At the r2SCAN level, YAg<sub>5</sub>S<sub>4</sub> in Immm shows an energy separation between the two highest valence bands of 0.09 eV.
According to r2SCAN+rVV10, Sr<sub>3</sub>SnAt<sub>2</sub> in Immm has an energy separation between the two highest valence bands of 0.65 eV.